La2Cd2AsPO2 (P4mm) was studied in DFT-r2SCAN, where its effective mass of electrons in the (001) plane equals 0.37 m₀ and its m_e*[001] equals 0.88 m₀.
Within r2SCAN+SOC, holes in monoclinic MgZr4O9 (C2/m) (remark: The holes are so heavy that they may hop rather than move in bands, which the calculation assumes) is found to have a S at carrier concentration 1e+18 cm⁻³ and T = 300 K of 629 uV/K, a S at carrier concentration 1e+19 cm⁻³ and T = 300 K of 430 uV/K, a S at carrier concentration 1e+20 cm⁻³ and T = 300 K of 235 uV/K and a S at carrier concentration 1e+21 cm⁻³ and T = 300 K of 61 uV/K.
hexagonal AlGa3O4F4 (P-6m2) was studied in DFT-HSE06, where its heat of formation equals -2.51 eV/atom.
Within DFT-r2SCAN, monoclinic Pt6AgB3 (Cm) is found to have an electronic DOS at the Fermi energy of 0.32 per eV per atom.
cubic YAu2Sn (Fm-3m) was studied in DFT-r2SCAN, where its heat of formation equals -0.70 eV/atom.
Measurements on KBr (Fm-3m) find a C44 of 5.05 GPa (single crystal, 293 K, ultrasonic). rock-salt potassium bromide was studied in DFT-HSE06, where its elastic stiffness constant C33 equals 32.7 GPa, its elastic stiffness constant C44 equals 5.4 GPa and its elastic stiffness constant C66 equals 5.4 GPa.
C on the O site in hexagonal Ta6O13(TeO3)2 (P63/m) (site multiplicity 12, Wyckoff letter i, coordinates 0.06, 0.63, 0.56) was studied in r2SCAN+rVV10 with HSE06 band edges (remark: further charges may be stable), where its trap level E_t − E_v (+4/-2) equals 2.38 eV and its trap depth E_c − E_t (+4/-2) equals 1.95 eV.
W2PtIr (Amm2) was studied in r2SCAN+SOC, where its mean atomic volume equals 15.1 A^3/atom.
Within r2SCAN+rVV10, the 121Sb Mössbauer spectrum of monoclinic Sr2ZnBiSb (P21/m) is found to have a Sb Mössbauer shift δ (w.r.t. InSb) of 1.21 mm/s, a quadrupolar coupling constant at the Sb nucleus of -9.13 mm/s, a V_zz(Sb) of 20.8 ×10²¹ V/m² and an asymmetry parameter η of the Sb EFG tensor of 0.51.
Within DFT-r2SCAN, tetragonal MgPt5Zn4 (P4/mmm) is found to have a C11 of 310 GPa, a C12 of 95.3 GPa, a C13 of 156 GPa, a C33 of 223 GPa, a C44 of 87.5 GPa and a C66 of 63.9 GPa.
VW2Mo (Fm-3m) was studied in DFT-r2SCAN, where its unscreened Drude plasma energy equals 6.95 eV, its lowest-energy plasmon equals 15.66 eV, its percentage of solar radiation absorbed by an opaque slab equals 36 %, its luminous transmittance T_lum for a 10 nm thin film equals 18 % and its mean interband ε″ (800–2500 nm) equals 37.
Within r2SCAN+U+rVV10, Ag2VBr6 (C2/c) is found to have a net magnetization of 0.040 T.
Within SG4, monoclinic POF (P21) (uniaxial [001] strain of +2.4%) is found to have an effective mass of electrons of 1.41 m₀.
Within DFT-r2SCAN, tetragonal Zr2Co2Ir2ZnIn (P-4m2) is found to have a Co-projected spin moment magnitude from a calculation with spin-orbit coupling of 1.45 μ_B.
Within DFT-r2SCAN, hexagonal LaNiPdAl (P63mc) is found to have a ρ × λ (worst axis) of 17.7 ×10⁻¹⁶ Ω m².
Within r2SCAN+rVV10, glassy (La2O3)0.439(HfO2)0.561 (remark: a learned potential made the glass) is found to have a ρ of 7.34 g/cm³.
Within DFT-r2SCAN, monoclinic Ho2OsGe2 (C2/m) is found to have a total e–ph coupling constant of 0.52, a share of the total EPC constant due to the three lowest-frequency phonon branches of 24 %, a T_c (superconducting, no 4f moments) of 1.0 K, an anisotropic superconducting T_c neglecting 4f magnetic moments of 1.2 K, a T_c (McMillan, no 4f moments) of 1.2 K and an Allen–Dynes T_c neglecting 4f magnetic moments of 1.2 K.
Within r2SCAN+rVV10, monoclinic LiBa2AlS4 (P21/m) is found to have a Li RMS displacement per axis at 0 K of 0.091 Å, a Ba RMS displacement per axis at 0 K of 0.041 Å, an Al RMS displacement per axis at 0 K of 0.051 Å and a S RMS displacement per axis at 0 K of 0.057 Å.
trigonal Ca2Au2AsSb (P3m1) (ε_biax = +3% in the (0001) plane, all other strains zero) was studied in DFT-HSE06, where its density of electronic states g(E) within roughly 0.2 eV on either side of the Fermi level equals 0.044 states/eV per atom.
Within r2SCAN+rVV10, monoclinic Sr6As2PI3 (C2/m) is found to have an energy separation between the two highest valence bands of 0.00 eV.
cubic Mg6Bi2AsN (Fm-3m) was studied in DFT-r2SCAN, where its G-modulus equals 37.2 GPa, its modulus of elasticity equals 93.0 GPa, its ν equals 0.25, its mass density equals 5.27 g/cm³, its K equals 62.3 GPa and its universal anisotropy index (5G_V/G_R + K_V/K_R − 6) equals 0.19.
Within DFT-r2SCAN, the Sr3Nb/amorphous SiO2 interface (remark: a learned potential made the glass) is found to have an effective gate work function φ_m,eff of 2.767 eV and an electrode work function (WF) after interface cleavage of 2.507 eV.
cubic CuAu3(100) grown on orthorhombic TiSi(110) was studied in r2SCAN+rVV10, where its ideal work of separation equals 2.88 J/m2, its shortest interatomic distance across the interface equals 2.31 Å and its contact potential across the interface equals 0.896 eV.
Sn6Te3Se2S (C2/m) was studied in r2SCAN+rVV10, where its shortest Sn–S distance equals 2.94 Å, its shortest Sn–Se distance equals 3.00 Å and its shortest Sn–Te distance equals 3.13 Å.
tetragonal MoFeNi2 (I4/mmm) was studied in DFT-r2SCAN, where its unscreened Drude plasma energy equals 4.15 eV, its smallest principal Drude plasma energy ħω_p equals 4.07 eV, its lowest-energy plasmon equals 15.27 eV, its percentage of solar radiation absorbed by an opaque slab equals 38 %, its luminous transmittance T_lum for a 10 nm thin film equals 12 % and its hyperbolic bandwidth equals 0.00 eV.
Within DFT-r2SCAN, triclinic Sm2Mo4O15 (P-1) is found to have a C44 of 32.5 GPa, a C55 of 29.0 GPa, a C66 of 38.0 GPa, a C14 of -0.6 GPa, a C15 of 3.9 GPa and a C16 of -5.5 GPa.
monoclinic LiTeO3F (C2/m) was studied in rVV10, where its lowest optical phonon frequency at Γ (imaginary shown as negative) equals 55.57 1/cm.
Mg6TeSe5 (C2/m) was studied in DFT-PBEsol, where its lowest optical phonon frequency at Γ (imaginary shown as negative) equals 69.24 1/cm.
O on the F site in rhombohedral SrCaF4 (R-3m) (direct coordinates 0 0 0.38, Wyckoff symbol 6c) was studied in r2SCAN with HSE06 band edges, where its emission FWHM at 300 K for electron capture in charge state 0 equals 0.78 eV.
CuO (Cccm) was studied in r2SCANh, where its calculated band gap equals 1.76 eV.
tetragonal ZrPt5Al (P4/mmm) was studied in DFT-PBEsol, where its heat of formation equals -0.93 eV/atom.
Within r2SCAN+U, the (100) facet of perovskite iron(II) titanate (2 O termination above O) is found to have a change in distance of the outermost O atoms from the slab midplane on relaxation of 0.05 Å.